{"formula": "orthorhombic Ta-W-Mo compound TaWMo4", "sg": "Cmmm", "xc": "rev-vdW-DF2", "volume of the unit cell (12 atoms) [Å³]": 191.8}
{"formula": "SrRhGe2Si", "sg": "I4mm", "xc": "N12", "volume of the unit cell [Å³]": 186.2, "number of atoms in the cell": 10, "volume per atom [Å³]": 18.62}
{"formula": "rhombohedral rubidium lutetium oxide RbLu3O5", "sg": "R3m", "xc": "r2SCAN+rVV10", "volume of the unit cell (hexagonal axes, 27 atoms) [Å³]": 391.2}
{"formula": "La3Sn7", "sg": "Cmmm", "xc": "DFT-r2SCAN", "volume of the unit cell (20 atoms) [Å³]": 577.3, "volume per atom [Å³]": 28.87}
{"formula": "hexagonal scandium gold germanide ScAuGe", "sg": "P63mc", "xc": "DFT-r2SCAN", "volume of the unit cell (6 atoms) [Å³]": 111.9}
{"formula": "triclinic zirconium sulfide Zr5S7", "sg": "P-1", "xc": "DFT-r2SCAN", "volume of the unit cell [Å³]": 240.1, "number of atoms in the cell": 12}
{"formula": "cubic Mg-Zr-Au-Ag compound MgZrAuAg", "sg": "F-43m", "xc": "PET-OMat-S (machine-learned potential)", "volume of the unit cell [Å³]": 305.7, "number of atoms in the cell": 16}
{"formula": "orthorhombic Ag-Au-Zn compound Ag2Au8Zn3", "sg": "Cmmm", "xc": "DFT-r2SCAN", "volume of the unit cell [Å³]": 470.1, "number of formula units Z": 2}